- tetragonal Zr2MoRu5B2 [P4/mbm, #127]: r2SCAN meta-GGA ħω_p (intraband, unscreened) 2.55 eV, minimum unscreened plasma energy over polarizations 2.25 eV, lowest volume plasmon energy Ep 22.32 eV, solar absorptance of an opaque sample 43 %, daylight transmittance of a 10 nm film 12 %, energy width ΔE of the hyperbolic window 0.00 eV
- tetragonal CaAgZnGe2 [I-4m2, #119]: r2SCAN meta-GGA Ca 3d projected DOS at the Fermi level (states/eV per Ca atom) 0.15, Ag 4d projected DOS at the Fermi level (states/eV per Ag atom) 0.059, Zn 3d projected DOS at the Fermi level (states/eV per Zn atom) 0.008, Ge 4s projected DOS at the Fermi level (states/eV per Ge atom) 0.024, Ge 4p projected DOS at the Fermi level (states/eV per Ge atom) 0.28
- KBaYSi2O7 [P21/c], Ba on K's site: r2SCAN with HSE06 band edges (remark: further charges may be stable) luminescence band width at room temperature for capture of a hole by the defect with charge 0 0.57 eV
- monoclinic TbErI6 [C2, #5]: r2SCAN+rVV10 shifted to the HSE06 gap (remark: 4f levels left out) absorption threshold for vertical transitions at α = 1 μm⁻¹ 3.98 eV, calculated absorption onset relative to the band gap 0.43 eV, absorption threshold for vertical transitions at α = 10 μm⁻¹ 4.15 eV, absorption coefficient at 589 nm from direct transitions 0.00 per μm, maximum theoretical PV efficiency for a 0.5-micrometer-thick absorber (direct absorption only) 0.1 %
- orthorhombic SbP5O14 [Pnma, #62], Mg at the Sb position, in the growth that favours it most: r2SCAN with HSE06 band edges (remark: further charges may be stable) ΔEf(q = 0) with the Fermi energy at the VBM 1.83 eV, ΔEf(q = -1) with the Fermi energy at the VBM 3.60 eV
- tetragonal Cr2Ni9Ge [P4/mmm, #123]: r2SCAN meta-GGA distance between the nearest chromium and nickel atoms 2.49 Å, distance between the nearest nickel and germanium atoms 2.49 Å, nearest-neighbour Ni–Ni distance 2.49 Å
- monoclinic Tl3BSe3 [P21/m, #11], electrons as charge carriers: HSE06 + spin-orbit coupling thermoelectric power at 600 K and a carrier density of 1e+18 cm⁻³ -571 μV K⁻¹, thermoelectric power at 600 K and a carrier density of 1e+19 cm⁻³ -374 μV K⁻¹, thermoelectric power at 600 K and a carrier density of 1e+20 cm⁻³ -190 μV K⁻¹, thermoelectric power at 600 K and a carrier density of 1e+21 cm⁻³ -55 μV K⁻¹
- orthorhombic CrThS3(001) [Pnma, #62], terminated by 2 S, with S beneath, from the bulk band edges: r2SCAN meta-GGA surface IP 4.3 eV
- orthorhombic Rb2K2O(NO2)2 [Immm, #71]: HSE06 hybrid DFT calculated bandgap energy 1.4 eV
- Zn2Pt3O8 [C2/m]: r2SCAN meta-GGA EFG Vzz (Zn) 1.39 ×10²¹ V/m², electric field gradient asymmetry η at the zinc nucleus 0.17, magnitude of the Zn quadrupole coupling constant 4.11 MHz, highest-frequency Zn NQR line 1.23 MHz
- amorphous Al54Hf46 oxynitride with 14% N: r2SCAN+rVV10 (remark: a learned potential made the glass) volumetric mass density 6.670 g/cm3, modulus of elasticity 164.706 GPa, average cation coordination number 5.300, average bond distance 1.982 Å, energy of formation -3.161 eV atom⁻¹
- Ca2Mn3CuGe4 [P-4m2]: r2SCAN meta-GGA Ca 3d projected DOS at the Fermi level (states/eV per Ca atom) 0.15, Mn 3d projected DOS at the Fermi level (states/eV per Mn atom) 0.34, Cu 3d projected DOS at the Fermi level (states/eV per Cu atom) 0.093, Ge 4s projected DOS at the Fermi level (states/eV per Ge atom) 0.018, Ge 4p projected DOS at the Fermi level (states/eV per Ge atom) 0.20